Formula; Space group; System; Theory; Remark; Formation energy [eV per atom]; experiment
BaCa2Zn2CdIn; R-3m; 2 + 2 superlattice; r²SCAN; -; -0.33; -
SrFeIrP2; I-4m2, #119; -; r²SCAN; -; -0.84; -
Sc3CS2; Immm, #71; -; r²SCAN; -; -1.74; -
Na3Cr(PO4)2; C2/m, #12; -; r2SCAN+U; -; -2.52; -
SrCa2Ni9; R-3m, #166; -; r²SCAN; -; -0.06; -
CsLiZnTe2; I-4m2, #119; -; r2SCAN+rVV10; -; -1.05; -
Sc5HfZn6; Cmmm; -; r²SCAN; -; -0.37; -
TiTaZn2; P4mm, #99; -; r²SCAN; -; -0.11; -
Ba4NiTc2O12; R-3m, #166; -; r2SCAN+U; -; -2.37; -
Ti3Au; P4/mmm; -; WC; doubtful: it includes the strain energy of another functional's geometry; -0.26; -
zircon GdVO4; -; -; revPBE+D3; -; -2.90; -
Ru2N; I41/amd; -; GGA-PBEsol; -; 0.41; -
UAs; P63/mmc; -; GGA-PBEsol; -; -0.01; UAs (Fm-3m): formation enthalpy = -234.3 kJ/mol (298 K)
ScZnAlSn; Pmmm; -; GGA-PBEsol; -; -0.41; -
Pd3Ag2Hg2; C2/c, #15; -; GGA-PBEsol; -; -0.14; -
DyPtAs; P63/mmc; -; r²SCAN; -; -1.39; -
GaAlNSb; Cc; -; r²SCAN; -; -0.36; -
Sc3NiCu2; P4/mmm, #123; -; SCAN; doubtful: it includes the strain energy of another functional's geometry; -0.43; -
LiBO2; C2/c, #15; -; LDA; doubtful: it includes the strain energy of another functional's geometry; -2.61; LiBO2 (P21/c): formation enthalpy = -1032.2 kJ/mol (298.15 K)
YNi0.524Pd0.476Al; P-62m, #189; disordered solid solution; r²SCAN; -; -0.74; -
PrSI; R-3m, #166; -; r2SCAN+rVV10; -; -2.08; -
Ba2InNbO6; P4mm, #99; -; r2SCAN+rVV10; -; -2.96; -
Ga2AlB2As5; P1; -; rSCAN; doubtful: it includes the strain energy of another functional's geometry; -0.21; -
PtWO4; Pnma, #62; -; r2SCAN+U; -; -1.49; -
SrB6; Pm-3m; -; vdW-DF3-opt2; -; -0.47; formation enthalpy = -50.4 kcal/mol (298 K)
Mg3IrH5; C2, #5; -; r²SCAN; -; -0.37; -
NaBiS2; R3m; -; WC; -; -0.75; -
YZrCu2; P4/mmm, #123; -; r²SCAN; -; -0.15; -
MgTi2Pt2; P4/mbm, #127; -; PET-OMAD-S (machine-learned potential); -; -0.76; -
Cu3Zn2O5; C2/m; -; r2SCAN+rVV10; -; -1.08; -
LiNbN2; Pnma; -; HSE; -; -1.03; -
Zr2Ge; I4/mcm, #140; -; PET-OMat-S (machine-learned potential); -; -0.73; -